DFT results

1. Rb2LuSi4O10F in P21/m: r2SCAN shifted to the HSE06 gap photon energy at which the direct absorption coefficient reaches 1 μm⁻¹ 7.06 eV, computed absorption onset energy minus bandgap 0.36 eV, photon energy at which the direct absorption coefficient reaches 10 μm⁻¹ 8.91 eV, absorption coefficient at 589 nm from direct transitions 0.00 per μm, ideal solar cell efficiency for a 0.5 μm thick absorber with direct absorption only 0.0 %
2. Mg5Zn in Amm2: DFT-r2SCAN unscreened free-carrier plasma energy ħω_p 6.44 eV, lowest of the three principal unscreened plasma energies 5.98 eV, lowest plasmon energy 11.13 eV, −ε′/ε″ (633 nm) 2.9, solar absorptance of an opaque sample 12 %, luminous transmittance of a 10 nm thick film 20 %
3. CaZrPbO5 in P-1, +1.2% uniaxial strain along [100]: DD-RSH-CAM+SOC computed smallest valence-to-conduction band gap at the same k-point 4.212 eV
4. YInTe3 in Ama2: r2SCAN+rVV10 and r2SCAN Fröhlich coupling constant α for electrons 0.685, polaronic binding energy of a conduction electron 15 meV, conduction-band polaron mass 0.36 m0, hole Fröhlich parameter αh 0.765, stabilisation energy of the hole polaron 16 meV, polaron effective mass mp* (holes) 0.41 m0
5. orthorhombic P4Se5 in Pna21: G0W0 from r2SCAN (with r2SCAN's spin-orbit coupling added) smallest direct bandgap in single-shot GW (G₀W₀) with spin–orbit effects 3.14 eV, smallest vertical gap minus band gap by single-shot GW including spin-orbit effects 0.06 eV
6. monoclinic Co3Ni4Pd in C2/m: DFT-r2SCAN Co–Co nearest-neighbor distance 2.42 Å, shortest Co–Ni distance 2.42 Å, shortest Ni–Pd distance 2.54 Å
7. ScAlO3 in P21/m, at 600 K: DFT-r2SCAN median mean free path of heat-carrying phonons 33 nm, median phonon group velocity (heat-carrying modes) 4.7 km/s, κ-weighted median phonon relaxation time 6.6 ps
8. monoclinic NaAg(NO3)2 in C2/c: DFT-r2SCAN effective mass of electrons at an angle of 6° to [101] 1.2 m0, b-axis electron effective mass 1.6 m0, me* (21° from [001]) 5.6 m0
9. orthorhombic Rb2SrCl4 in Pbam: r2SCAN+rVV10 EFG Vzz (Rb) -2.63 ×10²¹ V/m², electric field gradient asymmetry η at the rubidium nucleus 0.99, modulus of the rubidium nuclear quadrupole coupling e²Qq/h 8.49 MHz, highest ν_NQR(Rb) 4.89 MHz, EFG Vzz (Sr) 4.46 ×10²¹ V/m², electric field gradient asymmetry η at the strontium nucleus 0.68
10. monoclinic PtN2S2 in C2/m, platinum vacancy (V_Pt): r2SCAN+rVV10 with HSE06 band edges (remark: further charges may be stable) number of unpaired spins in charge state +1 1, number of unpaired spins in charge state 0 0.00, number of unpaired spins in charge state -1 1, number of unpaired spins in charge state -2 0.00
11. hexagonal ZrTiCSe in P63mc, neutral titanium self-interstitial (Ti_i), 32-site supercell, all Δμ = 0 relative to the elemental phases: PET-MAD-S 1.6 (machine-learned potential) E_f 4.1 eV
12. 6H-SiC(0001)/ZrCr2 interface: r2SCAN with HSE06 band edges (remark: this method failed its lab check) electron injection barrier 0.64 eV, hole injection barrier 2.27 eV
13. Ti2PdPt5 in Pbam: DFT-r2SCAN interband contribution to ε2 at 3 eV 32, interband contribution to ε2 at 5 eV 6.9
14. Pd2Pt2Al in I4/mmm: SCAN DOS near EF (about ±0.2 eV) 0.912 states/eV per atom
15. monoclinic Ta3RuCN3 in Pm: optPBE-vdW average volume per atom 11 Å^3/atom
16. chalcopyrite AgGaSe2 in I-42d, N on Se's site, in the growth that favours it most: r2SCAN with HSE06 band edges (remark: further charges may be stable) E_f(q = +1, EF = E_VBM) 3.94 eV, E_f(q = -1, EF = E_VBM) 3.24 eV
17. SrCaMgH6 in P-3m1, 2 + 2 superlattice: DFT-PBEsol elastic stiffness c33 104.0 GPa, elastic stiffness c44 45.61 GPa, Hill-averaged Poisson ratio 0.177, vL (polycrystal) 6.336 km/s, S-wave velocity of the polycrystalline material 3.971 km/s, θD from the mean sound velocity 587.5 K
18. Y4Zr3O12 in P-1: DFT-r2SCAN static εr 19
19. tetragonal In2SnSe in I-42d: DFT-r2SCAN formation energy -0.3 eV per atom
20. Ti2AgPtGa2 in P-6m2: DFT-PBEsol DOS near EF (about ±0.2 eV) 0.757 states/eV per atom, arithmetic mean of the Voigt and Reuss shear moduli 60.12 GPa, E_Hill 159.4 GPa, elastic stiffness c11 282.2 GPa, elastic stiffness c12 131.7 GPa, elastic stiffness c13 90.93 GPa
21. orthorhombic Sc2CuSb in Amm2: DFT-r2SCAN net magnetization 0.097 T, spin polarisation P(EF) 8 %
22. orthorhombic Mg6Pd in Cmcm: DFT-r2SCAN CIELAB lightness L* 93, color coordinate a* 0.00, CIELAB b* 1, CIELAB chroma 1
23. monoclinic Cu2Ga2SeS3 in C2: DFT-HSE06 average volume per atom 20 Å^3/atom
24. monoclinic Sr3AgGa3 in C2/m: DFT-r2SCAN plasma frequency 2.47 eV, root-mean-square Fermi velocity 3.05 ×10⁵ m/s, ρ0λ product 26.9 ×10⁻¹⁶ Ω m², smallest principal plasma frequency 1.49 eV, maximum plasma frequency 2.93 eV, product of bulk resistivity and mean free path (ρ0λ) along the optimal axis 19.6 ×10⁻¹⁶ Ω m²
25. Sr4RhTaO8 in Cmmm, Rh vacancy: r2SCAN with HSE06 band edges (remark: further charges may be stable) number of unpaired spins in charge state -2 1, number of unpaired spins in charge state -3 0.00
26. F-43m LiZnP(110) on Fm-3m ThO2(110), fit 2: r2SCAN+rVV10 with HSE06 band edges hole barrier from LiZnP into ThO2 3.27 eV, electron barrier from ThO2 into LiZnP -0.908 eV
27. tetragonal HfGe2BiO8(100) surface in I-4m2, 3.4 Å slab: DFT-r2SCAN (remark: doubtful) work function Φ 7.3 eV
28. tetragonal SrMgZnSn2 in P4/nmm: DFT-r2SCAN reflectance at a wavelength of 450 nm 55 %, reflectance at a wavelength of 550 nm 53 %, reflectance at a wavelength of 633 nm 45 %, reflectance at a wavelength of 650 nm 45 %
29. trigonal BaRuPoO6 in P312: r2SCAN shifted to the HSE06 gap photon energy at which the direct absorption coefficient reaches 10 μm⁻¹ 1.61 eV, ideal solar cell efficiency for a 0.5 μm thick absorber with direct absorption only 29.5 %
30. monoclinic Ba3Sn2Sb4 in C2/c: r2SCAN+rVV10 hole effective mass at 12° from the c axis 0.15 m0, hole effective mass at 12° from the a* axis 0.91 m0, hole effective mass along b 1.1 m0
31. orthorhombic Mg5Pd6P in Cmmm: DFT-r2SCAN 4d-projected local density of states at the Fermi level per eV per palladium atom 0.24, 3p-projected local density of states at the Fermi level per eV per phosphorus atom 0.55
32. tetragonal Ca5Ag4Al in P4/mmm: DFT-r2SCAN C11 60.4 GPa, C12 29.9 GPa, C13 31.6 GPa, C33 56.8 GPa, C44 23.7 GPa, C66 26.2 GPa